* Lu$_{2}$WO$_{6}$ [P2/c, #13]: r2SCANh high-frequency dielectric constant 4.41, lowest zone-centre optical mode frequency 68 1/cm, frequency of the highest optical mode at the Γ point (LO–TO splitting included) 881 1/cm
* SrBi$_{5}$O$_{9}$ [P1, #1]: r2SCAN+rVV10 and HSE06 high-frequency dielectric constant 5.68, index of refraction 2.38, refractive index anisotropy (Δn) 0.374, reflectance in the transparent region below the gap 0.167, electronic polarisability 37.0 Å³ per formula unit, maximum polar LO phonon wavenumber 673 1/cm
* RbGdS2 [R-3m]: r2SCAN+rVV10 and HSE06 high-frequency dielectric constant 4.39, ionic dielectric constant 6.71, index of refraction 2.09, refractive index anisotropy (Δn) 0.208, reflectance in the transparent region below the gap 0.125, electronic polarisability 14.0 Å³ per formula unit
* mullite-type Bi$_{2}$Al$_{4}$O$_{9}$: DFT-HSE06 high-frequency dielectric constant 3.82, index of refraction 1.95, refractive index anisotropy (Δn) 0.085, reflectance in the transparent region below the gap 0.104, electronic polarisability 20.7 Å³ per formula unit
* WMoTe3Se [P-6m2]: r2SCAN and r2SCAN+rVV10 high-frequency dielectric constant 14.5, ionic dielectric constant 0.80, index of refraction 3.80, refractive index anisotropy (Δn) 1.398, reflectance in the transparent region below the gap 0.341, electronic polarisability 28.5 Å³ per formula unit
* La$_{3}$WO$_{6}$(BO$_{3}$) [P6$_{3}$, #173]: DFT-r2SCAN high-frequency dielectric constant 4.21, ionic dielectric constant 14.3, index of refraction 2.05, refractive index anisotropy (Δn) 0.023, reflectance in the transparent region below the gap 0.119, electronic polarisability 23.4 Å³ per formula unit
* Ba6Zn7F26 [C2/m]: DFT-r2SCAN (remark: has imaginary modes) high-frequency dielectric constant 2.46, index of refraction 1.57, refractive index anisotropy (Δn) 0.010, reflectance in the transparent region below the gap 0.049, electronic polarisability 42.9 Å³ per formula unit, maximum polar LO phonon wavenumber 489 1/cm
* orthorhombic TaPdBa4O8 [Cmmm, orthorhombic]: DFT-HSE06 high-frequency dielectric constant 4.70, index of refraction 2.17, refractive index anisotropy (Δn) 0.010, reflectance in the transparent region below the gap 0.136, electronic polarisability 29.7 Å³ per formula unit
* Fe$_{5}$O$_{4}$F$_{8}$ [Cmmm, #65]: DFT-HSE06 high-frequency dielectric constant 4.01, index of refraction 2.00, refractive index anisotropy (Δn) 0.470, reflectance in the transparent region below the gap 0.112, electronic polarisability 23.0 Å³ per formula unit
* Ba$_{2}$InIrO$_{6}$ [C2/m, #12]: DFT-HSE06 high-frequency dielectric constant 5.25, index of refraction 2.29, refractive index anisotropy (Δn) 0.122, reflectance in the transparent region below the gap 0.154, electronic polarisability 20.2 Å³ per formula unit
* La$_{2}$ScTiO$_{6}$ [P2$_{1}$/c, #14]: r2SCAN+U and HSE06 high-frequency dielectric constant 4.64, ionic dielectric constant 21.6, index of refraction 2.15, refractive index anisotropy (Δn) 0.020, reflectance in the transparent region below the gap 0.134, electronic polarisability 17.0 Å³ per formula unit
* rubidium trisulfide (Rb$_{2}$S$_{3}$) [Cmc2$_{1}$, #36]: DFT-HSE06 high-frequency dielectric constant 3.48, index of refraction 1.86, refractive index anisotropy (Δn) 0.274, reflectance in the transparent region below the gap 0.091, electronic polarisability 15.9 Å³ per formula unit